Calculated properties

CsRbCa2As2 (P4mm) was studied in HSE06 hybrid DFT, where its calculated smallest direct gap equals 2.245 eV and its hole mass (harmonic mean over directions) equals 0.990 m_e.

WO2F (C2/c, no. 15) was studied in r2SCAN+U, where its density equals 6.59 g/cm³ and its energy above competing phases equals 60 meV/atom.

bcc tungsten (110) on top of tetragonal zirconia (001), fit 3 was studied in r2SCAN+rVV10 with HSE06 band edges (remark: this method failed a lab check: a barrier's change between two metals on one substrate), where its electron barrier equals 1.36 eV and its hole barrier equals 4.33 eV.

C11H11ClO3 (P21) was studied in r2SCAN+rVV10, where its shear modulus equals 4.0 GPa, its Young's modulus equals 10.7 GPa, its Poisson ratio equals 0.34, its density equals 1.47 g/cm³, its hydrostatic bulk modulus equals 10.5 GPa and its universal anisotropy index equals 5.6.

LiPuBr5 (C2/c, no. 15) was studied in r2SCAN+U, where its nearest neighbours (Li–Br) equals 2.52 Å and its nearest neighbours (Pu–Br) equals 2.73 Å.

Within DFT (PBEsol), MnGaSi (Pnma, no. 62) (remark: without LO-TO splitting) is found to have a highest zone-center phonon frequency of 424 cm-1.

Sc7Sn3 (Immm) was studied in r2SCAN meta-GGA, where its shear modulus equals 36.7 GPa, its Young's modulus equals 94.2 GPa, its Poisson ratio equals 0.28, its density equals 4.87 g/cm³, its hydrostatic bulk modulus equals 72.6 GPa and its universal anisotropy index equals 1.0.

Na6CaTi7Te14 (P-3) was studied in r2SCAN meta-GGA, where its density equals 5.03 g/cm³ and its cohesive energy equals 3.64 eV/atom.

Within r2SCAN meta-GGA, OsSbSe (P21/c) is found to have an elastic constant (C46) of -24.5 GPa.

La2NbIr3Ge4 (P-4m2, no. 115) was studied in r2SCAN meta-GGA, where its interband ε2 (0.5 eV) equals 54, its interband ε2 (0.75 eV) equals 36, its interband ε2 (1 eV) equals 25, its interband ε2 (1.25 eV) equals 24, its interband ε2 (1.5 eV) equals 24 and its interband ε2 (2 eV) equals 15.

CuMoO4 (Cmcm) was studied in r2SCAN+U, where its energy above hull equals 43 meV/atom and its density equals 4.82 g/cm³.

ScCrIr6 (P4/mmm, no. 123) was studied in mTASK, where its density of states within about 0.2 eV of the Fermi level equals 0.559 states/eV per atom.

Within HSE06 hybrid DFT, Rb3P (P63/mmc, no. 194) is found to have a calculated least direct gap of 0.68 eV and a calculated band gap with spin-orbit coupling of 0.49 eV.

Within r2SCAN meta-GGA, PdIBr (P212121, no. 19) is found to have a net magnetic moment of 0.00 μB/atom.

YBiS3 (P21/m, no. 11) (at 600 K) was studied in r2SCAN+rVV10, where its median free path (heat carriers) equals 24 nm, its median speed (heat carriers) equals 1.9 km/s and its median lifetime (heat carriers) equals 11 ps.

EuMgPb (Pnma, no. 62) was studied in r2SCAN meta-GGA, where its states at the Fermi level equals 0.28 per eV per atom.

Within r2SCAN+SOC, Fe4NiRh3 (I4/mmm, no. 139) is found to have an orbital moments (spins along c, Ni) of 0.060 μB and an orbital moments (spins along a, Ni) of 0.047 μB.

Within r2SCAN meta-GGA, MgO (Pm-3m, no. 221) (at 16 GPa) is found to have a mean electron effective mass of 0.34 m_e.

B 1s in alpha-B2O3 (P3121, no. 152) was studied in HSE06 hybrid DFT, where its binding energy from the valence band top equals 188.31 eV.

Hg2Mo2TeO9 (P21/c, no. 14) was studied in r2SCAN+rVV10, where its volume equals 14.6 Å³/atom.

Within r2SCAN+rVV10, Cs4GeSe4 (P42/nmc) is found to have a volume of 40.0 Å³/atom.

Within r2SCAN meta-GGA, Ti3Ga2N2 (P63/mmc, no. 194) is found to have a volume of 12.8 Å³/atom.

The (001) surface of CsCN7 (P212121) (ending in N over N) was studied in r2SCAN meta-GGA, where its surface energy equals 0.06 J/m2.

Within HSE06 hybrid DFT, neutral Cd(Zn) (next to 4 S) in Cd5Zn2S6Se (R3m, no. 160) (42-atom cell) is found to have a mean outward shift of the defect site's first shell of neighbours of 0.146 Å and a largest shift of a host atom of 0.150 Å.